First-principles data

Within r2SCAN+rVV10, Ta3SBr7 (Cm, no. 8) is found to have an elastic modulus c44 of 8.4 GPa, an elastic modulus c55 of 9.2 GPa, an elastic modulus c66 of 41.5 GPa, an elastic modulus c15 of -2.4 GPa, an elastic modulus c25 of 2.5 GPa and an elastic modulus c35 of -0.3 GPa.
Within r2SCAN+rVV10, Li2MgHgI6 (R3) is found to have a minimum mercury–iodine bond distance d_min of 2.75 Å, a minimum lithium–iodine bond distance d_min of 2.78 Å and a minimum magnesium–iodine bond distance d_min of 2.81 Å.
Within rev-vdW-DF2, a sheet of PbAt2 (two layers, turned 180°, At over a deeper At) is found to have an interlayer binding energy of the bilayer of 0.200 J m⁻².
Ba2Mg2As2O (C2/m) (at 300 K) was studied in DFT-r2SCAN, where its third-order force as a percentage of the second-order force for classical thermal displacements equals 18, its percentage of the inverse lifetime of heat-carrying phonons due to four-phonon collisions equals 18 and its percentage contribution of tunneling to thermal conductivity equals 6.
Within r2SCAN+rVV10 with HSE06 band edges, monoclinic BiVO4(010) on top of Rb2PtCl6(100) is found to have a valence band discontinuity ΔE_v (positive if higher in BiVO4) of -0.80 eV.
rorisite (CaFCl) (biaxially strained by -2.4% in the (001) plane) was studied in DFT-r2SCAN, where its calculated smallest direct gap equals 6.226 eV.
Within PBEsol+SOC, GaRuU (P-62m, no. 189) (+2.25% [0001] uniaxial strain) is found to have a near-Fermi-level density of states (DOS, window half-width ≈ 0.2 eV) of 1.842 states/eV per atom, a largest local spin magnetic moment μ_spin of 1.176 μ_B and a max. abs. orbital moment on a single atom of 1.281 μ_B.
Within r2SCAN+rVV10 and r2SCAN, Ga2Te3 (I41md) is found to have an average LO phonon energy of 20 meV.